Simulation summary

Calculations on orthorhombic FeReB2 [Amm2] with DFT-r2SCAN yield a cell volume V of 72.88 Å³ and a number of formula units Z of 2.
With DFT-PBE, we obtain for orthorhombic AlIn6BN2P6 [Imm2] a cell volume V (Z = 2) of 667.4 Å³.
With r2SCAN+rVV10, we obtain for rhombohedral Sr2N [R-3m] a cell volume V (hexagonal axes) of 264.0 Å³, a number of formula units Z of 3 and a volume per atom of 29.33 Å³.
With DFT-PBE, we obtain for tetragonal InScN2 [P4/mmm] a cell volume V of 49.25 Å³, a number of atoms in the cell of 4 and a volume per atom of 12.31 Å³.
Calculations on hexagonal LiInO2 [P6_3/mmc] with DFT-r2SCAN yield a cell volume V of 108.2 Å³, a number of atoms in the cell of 8 and a volume per atom of 13.53 Å³.
With r2SCAN+D3(BJ), we obtain for C16H24B2P2 [P-1] a cell volume V of 407.8 Å³, a number of atoms in the cell of 44 and a volume per atom of 9.269 Å³.
Calculations on Au2Ga2Sb [P63/mmc] with DFT-r2SCAN yield a cell volume V of 209.7 Å³, a number of formula units Z of 2 and a volume per atom of 20.97 Å³.
Calculations on TaVN2 [P-6] with MS0 yield a cell volume V (Z = 3) of 125.7 Å³.
Calculations on MgTe [Fm-3m] with DFT-r2SCAN yield a cell volume V of 210.0 Å³ and a number of atoms in the cell of 8.
Calculations on MoRu [P-6m2] with PET-OMAD-S (machine-learned potential) yield a cell volume V (Z = 1) of 28.57 Å³.
With PET-OMat-S (machine-learned potential), we obtain for monoclinic Al2GaAg2 [P2/m] a cell volume V of 90.66 Å³ and a number of formula units Z of 1.
With DFT-PBE, we obtain for vacancy-ordered double perovskite PtK2I6 [Fm-3m] a cell volume V of 1485 Å³ and a number of atoms in the cell of 36.
Calculations on tetragonal NaSrN [I4mm] with WC yield a cell volume V of 104.0 Å³ and a number of atoms in the cell of 6.
Calculations on CoGe2 [Cmce] with DFT-PBEsol yield a cell volume V (Z = 8) of 337.7 Å³ and a volume per atom of 14.07 Å³.
Calculations on AgTe2S [Cm] with DFT-r2SCAN yield a cell volume V (Z = 2) of 214.7 Å³ and a volume per atom of 26.84 Å³.
With DFT-r2SCAN, we obtain for cubic BiLaBa2O6 [Fm-3m] a cell volume V of 691.6 Å³ and a number of formula units Z of 4.